Calculated properties

Sr2AgSbO6 (space group P21/c) by DFT (r2SCAN) → r.m.s. amplitude of vibration of antimony parallel to the a axis at 298 K 0.068 Å, rms displacement u_rms of Sb along [010] at T = 298 K 0.061 Å, 298 K rms displacement ⟨u_c²⟩^(1/2) of antimony atoms 0.076 Å, r.m.s. amplitude of vibration of oxygen parallel to the a axis at 298 K 0.097 Å, rms displacement u_rms of O along [010] at T = 298 K 0.096 Å, 298 K rms displacement ⟨u_c²⟩^(1/2) of oxygen atoms 0.102 Å
gamma-titanium monohydride (space group P42/mmc) by DFT (r2SCAN) → 298 K rms displacement ⟨u_c²⟩^(1/2) of titanium atoms 0.076 Å, root mean square atomic displacement (Ti, ⊥ c, 298 K) 0.083 Å, 298 K rms displacement ⟨u_c²⟩^(1/2) of hydrogen atoms 0.123 Å, root mean square atomic displacement (H, ⊥ c, 298 K) 0.132 Å
HfZr2S6 (space group C2/m) by r2SCAN+rVV10 → r.m.s. amplitude of vibration of hafnium parallel to the a axis at 298 K 0.109 Å, rms displacement u_rms of Hf along [010] at T = 298 K 0.076 Å, 298 K rms displacement ⟨u_c²⟩^(1/2) of hafnium atoms 0.098 Å, r.m.s. amplitude of vibration of zirconium parallel to the a axis at 298 K 0.117 Å, rms displacement u_rms of Zr along [010] at T = 298 K 0.076 Å, 298 K rms displacement ⟨u_c²⟩^(1/2) of zirconium atoms 0.106 Å
Mg2ZrO4 (space group C2/m) by DFT (r2SCAN) → r.m.s. amplitude of vibration of oxygen parallel to the a axis at 298 K 0.081 Å, rms displacement u_rms of O along [010] at T = 298 K 0.073 Å, 298 K rms displacement ⟨u_c²⟩^(1/2) of oxygen atoms 0.079 Å
perovskite YFO by r2SCAN+U → r.m.s. amplitude of vibration of oxygen parallel to the a axis at 298 K 0.073 Å, rms displacement u_rms of O along [010] at T = 298 K 0.078 Å, 298 K rms displacement ⟨u_c²⟩^(1/2) of oxygen atoms 0.075 Å
Ba3LaYS6 (space group R-3c) by r2SCAN+rVV10 → 298 K rms displacement ⟨u_c²⟩^(1/2) of sulfur atoms 0.095 Å, root mean square atomic displacement (S, ⊥ c, 298 K) 0.105 Å
CuInGeS4 (space group I-4) by DFT (r2SCAN) → 298 K rms displacement ⟨u_c²⟩^(1/2) of copper atoms 0.127 Å, root mean square atomic displacement (Cu, ⊥ c, 298 K) 0.131 Å, 298 K rms displacement ⟨u_c²⟩^(1/2) of indium atoms 0.114 Å, root mean square atomic displacement (In, ⊥ c, 298 K) 0.103 Å, 298 K rms displacement ⟨u_c²⟩^(1/2) of germanium atoms 0.091 Å, root mean square atomic displacement (Ge, ⊥ c, 298 K) 0.101 Å
cesium tetrafluoromanganate(II) (Cs2MnF4) (space group I4/mmm) by r2SCAN+U → 298 K rms displacement ⟨u_c²⟩^(1/2) of cesium atoms 0.124 Å, root mean square atomic displacement (Cs, ⊥ c, 298 K) 0.126 Å, 298 K rms displacement ⟨u_c²⟩^(1/2) of manganese atoms 0.107 Å, root mean square atomic displacement (Mn, ⊥ c, 298 K) 0.096 Å, 298 K rms displacement ⟨u_c²⟩^(1/2) of fluorine atoms 0.131 Å, root mean square atomic displacement (F, ⊥ c, 298 K) 0.133 Å
La2Br5 (space group P21/m) by r2SCAN+rVV10 → r.m.s. amplitude of vibration of lanthanum parallel to the a axis at 298 K 0.117 Å, rms displacement u_rms of La along [010] at T = 298 K 0.096 Å, 298 K rms displacement ⟨u_c²⟩^(1/2) of lanthanum atoms 0.110 Å, r.m.s. amplitude of vibration of bromine parallel to the a axis at 298 K 0.120 Å, rms displacement u_rms of Br along [010] at T = 298 K 0.122 Å, 298 K rms displacement ⟨u_c²⟩^(1/2) of bromine atoms 0.123 Å
Li4MoO5 (space group P-1) by DFT (r2SCAN) → r.m.s. amplitude of vibration of lithium parallel to the a axis at 298 K 0.117 Å, rms displacement u_rms of Li along [010] at T = 298 K 0.128 Å, 298 K rms displacement ⟨u_c²⟩^(1/2) of lithium atoms 0.122 Å, r.m.s. amplitude of vibration of molybdenum parallel to the a axis at 298 K 0.067 Å, rms displacement u_rms of Mo along [010] at T = 298 K 0.079 Å, 298 K rms displacement ⟨u_c²⟩^(1/2) of molybdenum atoms 0.063 Å
GaRuF6 (space group R-3) by DFT (r2SCAN) → 298 K rms displacement ⟨u_c²⟩^(1/2) of gallium atoms 0.073 Å, root mean square atomic displacement (Ga, ⊥ c, 298 K) 0.077 Å, 298 K rms displacement ⟨u_c²⟩^(1/2) of ruthenium atoms 0.068 Å, root mean square atomic displacement (Ru, ⊥ c, 298 K) 0.071 Å, 298 K rms displacement ⟨u_c²⟩^(1/2) of fluorine atoms 0.105 Å, root mean square atomic displacement (F, ⊥ c, 298 K) 0.100 Å
Cu(IO3)2·2H2O (space group P21/c) by r2SCAN+rVV10 → r.m.s. amplitude of vibration of copper parallel to the a axis at 298 K 0.102 Å, rms displacement u_rms of Cu along [010] at T = 298 K 0.110 Å, 298 K rms displacement ⟨u_c²⟩^(1/2) of copper atoms 0.106 Å, r.m.s. amplitude of vibration of hydrogen parallel to the a axis at 298 K 0.164 Å, rms displacement u_rms of H along [010] at T = 298 K 0.160 Å, 298 K rms displacement ⟨u_c²⟩^(1/2) of hydrogen atoms 0.169 Å
LiB6C (space group Amm2) by DFT (r2SCAN) → r.m.s. amplitude of vibration of carbon parallel to the a axis at 298 K 0.049 Å, rms displacement u_rms of C along [010] at T = 298 K 0.066 Å, 298 K rms displacement ⟨u_c²⟩^(1/2) of carbon atoms 0.049 Å
CuSnSbS4 (space group Imma) by DFT (r2SCAN) → r.m.s. amplitude of vibration of antimony parallel to the a axis at 298 K 0.100 Å, rms displacement u_rms of Sb along [010] at T = 298 K 0.140 Å, 298 K rms displacement ⟨u_c²⟩^(1/2) of antimony atoms 0.110 Å, r.m.s. amplitude of vibration of sulfur parallel to the a axis at 298 K 0.105 Å, rms displacement u_rms of S along [010] at T = 298 K 0.100 Å, 298 K rms displacement ⟨u_c²⟩^(1/2) of sulfur atoms 0.106 Å
RbNaS (space group P4/nmm) by r2SCAN+rVV10 → 298 K rms displacement ⟨u_c²⟩^(1/2) of rubidium atoms 0.144 Å, root mean square atomic displacement (Rb, ⊥ c, 298 K) 0.152 Å, 298 K rms displacement ⟨u_c²⟩^(1/2) of sodium atoms 0.140 Å, root mean square atomic displacement (Na, ⊥ c, 298 K) 0.128 Å, 298 K rms displacement ⟨u_c²⟩^(1/2) of sulfur atoms 0.126 Å, root mean square atomic displacement (S, ⊥ c, 298 K) 0.118 Å
NiTa2Te2O10 (space group P-1) by r2SCAN+U → r.m.s. amplitude of vibration of tellurium parallel to the a axis at 298 K 0.071 Å, rms displacement u_rms of Te along [010] at T = 298 K 0.076 Å, 298 K rms displacement ⟨u_c²⟩^(1/2) of tellurium atoms 0.071 Å, r.m.s. amplitude of vibration of oxygen parallel to the a axis at 298 K 0.087 Å, rms displacement u_rms of O along [010] at T = 298 K 0.086 Å, 298 K rms displacement ⟨u_c²⟩^(1/2) of oxygen atoms 0.086 Å
MgMnP4O12 (space group C2/c) by r2SCAN+U → r.m.s. amplitude of vibration of phosphorus parallel to the a axis at 298 K 0.078 Å, rms displacement u_rms of P along [010] at T = 298 K 0.074 Å, 298 K rms displacement ⟨u_c²⟩^(1/2) of phosphorus atoms 0.082 Å, r.m.s. amplitude of vibration of oxygen parallel to the a axis at 298 K 0.102 Å, rms displacement u_rms of O along [010] at T = 298 K 0.107 Å, 298 K rms displacement ⟨u_c²⟩^(1/2) of oxygen atoms 0.105 Å
LaNiSn (space group Pnma) by DFT (r2SCAN) → r.m.s. amplitude of vibration of tin parallel to the a axis at 298 K 0.089 Å, rms displacement u_rms of Sn along [010] at T = 298 K 0.084 Å, 298 K rms displacement ⟨u_c²⟩^(1/2) of tin atoms 0.093 Å
MnTeSe4 (space group C2/m) by r2SCAN+rVV10 → r.m.s. amplitude of vibration of manganese parallel to the a axis at 298 K 0.120 Å, rms displacement u_rms of Mn along [010] at T = 298 K 0.093 Å, 298 K rms displacement ⟨u_c²⟩^(1/2) of manganese atoms 0.094 Å, r.m.s. amplitude of vibration of tellurium parallel to the a axis at 298 K 0.134 Å, rms displacement u_rms of Te along [010] at T = 298 K 0.088 Å, 298 K rms displacement ⟨u_c²⟩^(1/2) of tellurium atoms 0.099 Å
Ca3MnO4 (space group C2/m) by r2SCAN+U → r.m.s. amplitude of vibration of oxygen parallel to the a axis at 298 K 0.078 Å, rms displacement u_rms of O along [010] at T = 298 K 0.079 Å, 298 K rms displacement ⟨u_c²⟩^(1/2) of oxygen atoms 0.079 Å
Ba2Cu2NiF12 (space group P-1) by r2SCAN+U → r.m.s. amplitude of vibration of nickel parallel to the a axis at 298 K 0.080 Å, rms displacement u_rms of Ni along [010] at T = 298 K 0.079 Å, 298 K rms displacement ⟨u_c²⟩^(1/2) of nickel atoms 0.086 Å, r.m.s. amplitude of vibration of fluorine parallel to the a axis at 298 K 0.114 Å, rms displacement u_rms of F along [010] at T = 298 K 0.107 Å, 298 K rms displacement ⟨u_c²⟩^(1/2) of fluorine atoms 0.112 Å
Na2H2P2O6·6H2O (space group C2/c) by r2SCAN+rVV10 → r.m.s. amplitude of vibration of phosphorus parallel to the a axis at 298 K 0.097 Å, rms displacement u_rms of P along [010] at T = 298 K 0.108 Å, 298 K rms displacement ⟨u_c²⟩^(1/2) of phosphorus atoms 0.100 Å, r.m.s. amplitude of vibration of oxygen parallel to the a axis at 298 K 0.135 Å, rms displacement u_rms of O along [010] at T = 298 K 0.138 Å, 298 K rms displacement ⟨u_c²⟩^(1/2) of oxygen atoms 0.140 Å
Cu8Ga2Al (space group C2/m) by DFT (r2SCAN) → r.m.s. amplitude of vibration of copper parallel to the a axis at 298 K 0.087 Å, rms displacement u_rms of Cu along [010] at T = 298 K 0.083 Å, 298 K rms displacement ⟨u_c²⟩^(1/2) of copper atoms 0.085 Å, r.m.s. amplitude of vibration of gallium parallel to the a axis at 298 K 0.085 Å, rms displacement u_rms of Ga along [010] at T = 298 K 0.081 Å, 298 K rms displacement ⟨u_c²⟩^(1/2) of gallium atoms 0.082 Å
K2MgRuH6 (space group P-3m1) by DFT (r2SCAN) → 298 K rms displacement ⟨u_c²⟩^(1/2) of potassium atoms 0.173 Å, root mean square atomic displacement (K, ⊥ c, 298 K) 0.140 Å, 298 K rms displacement ⟨u_c²⟩^(1/2) of magnesium atoms 0.095 Å, root mean square atomic displacement (Mg, ⊥ c, 298 K) 0.131 Å, 298 K rms displacement ⟨u_c²⟩^(1/2) of ruthenium atoms 0.091 Å, root mean square atomic displacement (Ru, ⊥ c, 298 K) 0.111 Å